First-principles data

r2SCAN gives inverse spinel dimagnesium titanate [Imma] a unit cell volume (Z = 4) of 299.6 Å³ and a volume per atom of 10.70 Å³.
PBE predicts that tetragonal Zr2HfGeO8 [I-4] has a unit cell volume of 268.9 Å³, a number of formula units Z of 2 and a volume per atom of 11.20 Å³.
r2SCAN predicts that tetragonal TaPt [P4/nmm] has a unit cell volume (Z = 2) of 66.99 Å³.
BEEF-vdW gives orthorhombic Ag5Au [Pmmm] a unit cell volume of 111.4 Å³ and a number of formula units Z of 1.
r²SCAN+U gives orthorhombic WMo2O6 [Pbcn] a unit cell volume of 421.2 Å³ and a number of atoms in the cell of 36.
r2SCAN gives rhombohedral Li2AgNp3S8 [R3m] a unit cell volume (hexagonal axes, Z = 3) of 1013 Å³.
r2SCAN predicts that tetragonal NdNi2Sb2 [P4/nmm] has a unit cell volume (Z = 2) of 197.5 Å³.
PBEsol predicts that UAuSn [P63/mmc] has a unit cell volume of 125.9 Å³ and a number of formula units Z of 2.